Simulation summary

r2SCAN+rVV10 predicts that NaIn₄As₃ (R3̄m, #166) has a calculated density of 5.32 g cm⁻³, a crystal binding energy relative to isolated atoms of 2.91 eV/atom and a density of states at the Fermi level of 0.111 per eV per atom.
r2SCAN gives CoNiB₂ (Amm2, #38) a calculated density of 7.40 g cm⁻³, a formation energy with respect to competing phases of 17 meV per atom, a crystal binding energy relative to isolated atoms of 5.67 eV/atom and a density of states at the Fermi level of 0.26 per eV per atom.
r2SCAN+rVV10 predicts that BiIrO₃ (P2₁/m, #11) has a calculated density of 11.26 g cm⁻³, a formation energy with respect to competing phases of 188 meV per atom, a crystal binding energy relative to isolated atoms of 4.68 eV/atom and a density of states at the Fermi level of 0.34 per eV per atom.
r2SCAN gives Li₂SrRuSi (Cmcm, #63) a calculated density of 3.08 g cm⁻³, a formation energy with respect to competing phases of 43 meV per atom, a crystal binding energy relative to isolated atoms of 3.53 eV/atom and a density of states at the Fermi level of 0.59 per eV per atom.